Calculated properties

r²SCAN run on Ti3NbPt12 (P4/mmm) finished: reflectivity at 450 nm = 65 %, reflectivity at 550 nm = 59 %, reflectivity at 633 nm = 61 %, reflectivity at 650 nm = 60 %
r²SCAN run on Ba3Pd3Al (Cmcm) finished: reflectivity at 450 nm = 40 %, reflectivity at 550 nm = 46 %, reflectivity at 633 nm = 49 %, reflectivity at 650 nm = 50 %
r²SCAN run on Sc2WIr5B2 (P4/mbm) finished: reflectivity at 450 nm = 52 %, reflectivity at 550 nm = 56 %, reflectivity at 633 nm = 54 %, reflectivity at 650 nm = 54 %
r²SCAN run on Ti8In4CN3 (P-3m1) finished: reflectivity at 450 nm = 49 %, reflectivity at 550 nm = 54 %, reflectivity at 633 nm = 54 %, reflectivity at 650 nm = 54 %